Calculated properties

SevenNet-l3i5 (machine-learned potential) run on triclinic Mg3Y2Si2 in P-1 finished: unit cell volume (Z = 1) = 154.9 Å³
PET-MAD-S 1.6 (machine-learned potential) run on KLiHgS2 in I-4m2 finished: unit-cell volume = 233.9 Å³, number of atoms in the cell = 10, volume per atom = 23.39 Å³
HSE06 run on LaGaOTe2 in Pca21 finished: unit cell volume = 507.7 Å³, number of formula units Z = 4
r2SCAN run on rhombohedral WNb2Ba4O12 in R3m finished: unit cell volume (hexagonal axes, 57 atoms) = 815.7 Å³
r2SCAN+rVV10 run on hexagonal LiMnO4·3H2O in P63mc finished: cell volume V (30 atoms) = 261.9 Å³, volume per atom = 8.730 Å³
SevenNet-l3i5 (machine-learned potential) run on hexagonal AlAgO2 in P63/mmc finished: conventional cell volume (Z = 2) = 91.25 Å³
r2SCAN+rVV10 run on Co3PdSe4S4 in C2/m finished: volume of the conventional unit cell = 405.9 Å³, number of formula units Z = 2
PBE run on tetragonal TeSMo2O12 in I4mm finished: conventional cell volume = 497.4 Å³, number of formula units Z = 2, volume per atom = 15.54 Å³
r2SCAN run on monoclinic HfCrNa2S4 in P2/m finished: unit cell volume (Z = 1) = 157.3 Å³
r2SCAN+rVV10 run on monoclinic PtCoSe4 in C2/m finished: unit-cell volume (Z = 2) = 229.9 Å³
r2SCAN run on orthorhombic NiTiP in Pnma finished: conventional cell volume = 147.7 Å³, number of atoms in the cell = 12
r2SCAN+U run on WCrSr2O6 double perovskite in I4/m finished: volume of the conventional unit cell = 254.8 Å³, number of atoms in the cell = 20, volume per atom = 12.74 Å³
r2SCAN run on cubic Ir6Zr2B in Fm-3m finished: unit cell volume (36 atoms) = 526.0 Å³
BLYP run on tetragonal OsNaCsO4 in I-4 finished: unit cell volume (14 atoms) = 353.2 Å³
GFN1-xTB (tight binding) run on monoclinic MoW3Se7Te in Cm finished: unit cell volume = 456.8 Å³, number of formula units Z = 2, volume per atom = 19.03 Å³
rVV10 run on monoclinic TiHf2Se5S in Cm finished: volume of the unit cell = 438.5 Å³, number of atoms in the cell = 18
r2SCAN run on FeCoSn2 in P2/m finished: volume of the conventional unit cell (Z = 3) = 212.3 Å³
HSE06 run on tetragonal CuK4TlO2S in P4/mmm finished: unit cell volume = 244.9 Å³, number of atoms in the cell = 9
PBEsol run on orthorhombic TiHfSe4 in Cmmm finished: cell volume V = 283.3 Å³, number of formula units Z = 2, volume per atom = 23.61 Å³
r2SCAN run on rhombohedral FeCe2KO6 in R-3 finished: unit cell volume (hexagonal axes) = 462.1 Å³, number of atoms in the cell = 30
MACE-MPA-0 (machine-learned potential) run on B4 MgO finished: volume of the conventional unit cell (4 atoms) = 48.44 Å³
PET-OMAD-S+D3(BJ) (machine-learned potential) run on rhombohedral Bi2Te3 in R-3m finished: unit cell volume (hexagonal axes) = 473.2 Å³, number of atoms in the cell = 15
PBE+D3 run on rock-salt SrSe in Fm-3m finished: unit cell volume = 244.9 Å³, number of formula units Z = 4
r2SCAN+rVV10 run on orthorhombic AgSrCl4 in Pmmn finished: unit cell volume (12 atoms) = 308.0 Å³
HSE06+D3 run on orthorhombic ZnCd2Se2S in Cmc21 finished: volume of the conventional unit cell (24 atoms) = 589.9 Å³
r2SCAN run on Ac2C2Te in C2/m finished: volume of the conventional unit cell = 262.6 Å³, number of formula units Z = 2, volume per atom = 26.26 Å³
PBEsol run on body-centered cubic Ti finished: unit cell volume (2 atoms) = 33.02 Å³
r2SCAN run on orthorhombic Ag2GeS3 in Cmc21 finished: cell volume (Z = 4) = 537.1 Å³
PBEsol run on trigonal Co5Ir2Ru3 in P3m1 finished: cell volume V (10 atoms) = 122.3 Å³
PBEsol run on InAlS2 in C2/m finished: unit cell volume = 394.0 Å³, number of formula units Z = 4
r2SCAN run on rhombohedral Os6Fe12ScY5B12 in R-3m finished: cell volume (hexagonal axes, Z = 3) = 1307 Å³
GFN1-xTB (tight binding) run on rhombohedral Sn5Ge6Si3 in R3m finished: unit cell volume (hexagonal axes) = 1121 Å³, number of formula units Z = 3